Calculated properties

With DFT-r2SCAN, we obtain for melilite-type Ba2MgGe2O7 a Ba-projected mean phonon frequency of 100 cm⁻¹, a Mg-projected mean phonon frequency of 352 cm⁻¹, a Ge-projected mean phonon frequency of 294 cm⁻¹ and an O-projected mean phonon frequency of 430 cm⁻¹. With r2SCAN+rVV10, we obtain for Sr2ZnSbP (space group P21/m) a Sr-projected mean phonon frequency of 106 cm⁻¹, a Zn-projected mean phonon frequency of 140 cm⁻¹, a Sb-projected mean phonon frequency of 97 cm⁻¹ and a P-projected mean phonon frequency of 248 cm⁻¹. With DFT-r2SCAN, we obtain for CsZn4(BO3)3 (space group P2/c) a Cs-projected mean phonon frequency of 65 cm⁻¹, a Zn-projected mean phonon frequency of 189 cm⁻¹, a B-projected mean phonon frequency of 893 cm⁻¹ and an O-projected mean phonon frequency of 497 cm⁻¹. Calculations on CaMn3Cl8 (space group R-3m) with r2SCAN+U+rVV10 yield a Ca-projected mean phonon frequency of 195 cm⁻¹, a Mn-projected mean phonon frequency of 145 cm⁻¹ and a Cl-projected mean phonon frequency of 172 cm⁻¹. With DFT-r2SCAN, we obtain for CmCl3 (space group P63/m) a Cm-projected mean phonon frequency of 80 cm⁻¹ and a Cl-projected mean phonon frequency of 181 cm⁻¹. With DFT-r2SCAN, we obtain for ZnSnAsP (space group I212121) a Zn-projected mean phonon frequency of 147 cm⁻¹, a Sn-projected mean phonon frequency of 137 cm⁻¹, an As-projected mean phonon frequency of 177 cm⁻¹ and a P-projected mean phonon frequency of 289 cm⁻¹. Calculations on L12 Pd3Cu with DFT-r2SCAN yield a Pd-projected mean phonon frequency of 148 cm⁻¹ and a Cu-projected mean phonon frequency of 153 cm⁻¹. With r2SCAN+U, we obtain for Sr3Mn2O6 (space group R-3c) a Sr-projected mean phonon frequency of 152 cm⁻¹, a Mn-projected mean phonon frequency of 265 cm⁻¹ and an O-projected mean phonon frequency of 388 cm⁻¹. With r2SCAN+U, we obtain for BaCo2Sn2O7 (space group C2/m) a Ba-projected mean phonon frequency of 102 cm⁻¹, a Co-projected mean phonon frequency of 206 cm⁻¹, a Sn-projected mean phonon frequency of 214 cm⁻¹ and an O-projected mean phonon frequency of 398 cm⁻¹. With DFT-r2SCAN, we obtain for K3LiIrO4 (space group C2/c) a K-projected mean phonon frequency of 130 cm⁻¹, a Li-projected mean phonon frequency of 484 cm⁻¹, an Ir-projected mean phonon frequency of 148 cm⁻¹ and an O-projected mean phonon frequency of 386 cm⁻¹. With DFT-r2SCAN, we obtain for In2IrO6 (space group P42/mnm) a mean phonon frequency of 357 cm⁻¹, a first-moment Debye temperature of 685 K, an energy of zero-point lattice vibrations of 66.4 meV/atom and a heat capacity per unit mass at constant volume and 298 K of 0.330 J g⁻¹ K⁻¹. With r2SCAN+U+rVV10, we obtain for CsMn4Cl9 (space group I41/a) a Cs-projected mean phonon frequency of 48 cm⁻¹, a Mn-projected mean phonon frequency of 149 cm⁻¹ and a Cl-projected mean phonon frequency of 166 cm⁻¹. With DFT-r2SCAN, we obtain for CuFe2InSe4 (space group I-42m) a Cu-projected mean phonon frequency of 120 cm⁻¹, a Fe-projected mean phonon frequency of 165 cm⁻¹, an In-projected mean phonon frequency of 120 cm⁻¹ and a Se-projected mean phonon frequency of 152 cm⁻¹. With r2SCAN+U, we obtain for RbVO(PO4) (space group P212121) a Rb-projected mean phonon frequency of 84 cm⁻¹, a V-projected mean phonon frequency of 356 cm⁻¹, a P-projected mean phonon frequency of 637 cm⁻¹ and an O-projected mean phonon frequency of 488 cm⁻¹. Calculations on KSnAs (space group P63mc) with r2SCAN+rVV10 yield a K-projected mean phonon frequency of 112 cm⁻¹, a Sn-projected mean phonon frequency of 110 cm⁻¹ and an As-projected mean phonon frequency of 148 cm⁻¹. With DFT-r2SCAN, we obtain for Sc3Ni4Si4 (space group Immm) a Sc-projected mean phonon frequency of 222 cm⁻¹, a Ni-projected mean phonon frequency of 194 cm⁻¹ and a Si-projected mean phonon frequency of 321 cm⁻¹.